DFT results

Within r²SCAN, Y3NiTe (C2/m) is found to have a mean atomic volume of 26 Å³/atom.

Within r²SCAN, ordered ZnTe$_{0.5}$S$_{0.5}$ (Cm, #8) is found to have a total (electronic + ionic) dielectric constant of 10.

C$_{13}$H$_{17}$ClN$_{2}$O$_{3}$S (P-1, #2) was studied in r2SCAN+rVV10, where its calculated electronic band gap equals 2.4 eV.

a-Si$_{29.9}$Ca$_{7.9}$O$_{51}$N$_{11.2}$ was studied in r2SCAN+rVV10 (remark: a learned potential made the glass; this method failed its lab check; its conductivities tend to be low), where its 600 K thermal conductivity by the Allen-Feldman (AF) method equals 1.03 W/m-K.

Within r2SCAN+rVV10, ZrGe(110) on Bi$_{2}$Al$_{4}$O$_{9}$(010) is found to have a shortest film–substrate distance of 1.85 Å and an interface dipole (ID) of -0.144 eV.

WC-type NbN (P-6m2, #187) (at a temperature of 600 K) was studied in r²SCAN (remark: metallic, and in good metals electrons carry most of the heat; by PBEsol, their part is 24 W/(m K) at 300 K; the lattice part leaves out scattering by electrons, so may be too high), where its lattice thermal conductivity equals 80 W/m-K, its isotope-pure lattice thermal conductivity (LTC) equals 80 W/m-K, its κ$_{L}$ at 100 nm grain size equals 37 W/m-K, its lattice thermal diffusivity equals 23 mm²/s, its isochoric volumetric heat capacity equals 3.50 MJ/(m³ K) and its specific-heat-weighted anharmonic phonon linewidth in percent of frequency equals 0.49.

Within HSE06, ordered Mg$_{0.75}$Hg$_{0.25}$Te (P-43m, #215) (at 4 gigapascals) is found to have a min. optical phonon freq. at Γ (imag. as negative) of 21.88 cm-1.

V2P (P-62m) was studied in r²SCAN, where its imaginary dielectric function ε$_{2}$ (interband only) at 3 eV equals 17 and its imaginary dielectric function ε$_{2}$ (interband only) at 5 eV equals 7.1.

La3Cu2 (P4/mbm) was studied in r²SCAN, where its electric field gradient (EFG) V$_{zz}$ at copper nuclei equals -4.35 ×10²¹ V/m², its EFG asymmetry parameter η at the Cu site equals 0.73, its size of the Cu NMR quadrupolar coupling C$_{Q}$ equals 23.1 MHz and its highest NQR transition frequency for Cu equals 12.5 MHz.

Electrons as charge carriers in CdZnTeSe (Cc, #9) was studied in HSE06 + SOC, where its thermopower at 900 K for a doping level of 1e+18 cm⁻³ equals -365 uV/K, its thermopower at 900 K for a doping level of 1e+19 cm⁻³ equals -181 uV/K and its thermopower at 900 K for a doping level of 1e+20 cm⁻³ equals -61 uV/K.

Within HISS, Li$_{3}$CuCl$_{4}$ (R3m, #160) is found to have a calculated lowest direct band-gap energy E$_{dir}$ of 4.404 eV and a hole effective mass m$_{h}$* harmonically averaged over directions of 1.541 m₀.

Within r2SCANh, AlSiTe (R-3m) (+1.5% shear strain between [1-100] and [0001]) is found to have a calculated lowest direct band-gap energy E$_{dir}$ of 2.057 eV.